| compound | space group | case | theory | remark | result |
|---|---|---|---|---|---|
| Au2Nb3Ti3 | R32, #155 | - | r2SCAN | - | total DOS at the Fermi energy calculated with SOC 0.54 per eV per atom |
| Cd5H2O6 | P-3m1, #164 | - | HSE06 | - | computed direct gap E_g^dir 1.38 eV; computed band gap including spin-orbit coupling 1.36 eV |
| As4BaSr | Pm, #6 | at 300 K | r2SCAN+rVV10 | - | heat-carrier mean free path (median) 16 nm; median group velocity v_g of the heat carriers 1.9 km/s; median lifetime of heat-carrying phonons 8.0 ps |
| Ba2S2Se2Ta | I4/mmm, #139 | - | r2SCAN+rVV10 | - | computed band gap including spin-orbit coupling 0.00 eV |
| Na2TlSb | Fm-3m | - | r2SCAN+rVV10 | - | formation energy from the elements -0.4 eV atom⁻¹ |
| NiRh5 | P-6m2, #187 | - | HSE06 | doubtful | magnetization M 1.2 μB/atom |
| CuInS5Zn3 | P1, #1 | - | r2SCAN | - | shortest Cu–S bond length 2.29 Å; shortest Zn–S bond length 2.30 Å; shortest In–S bond length 2.46 Å |
| NiPtO2 | R-3m | - | r2SCAN+U | - | λ_dip (reflectance) 410 nm; reflectance at the dip minimum 24 % |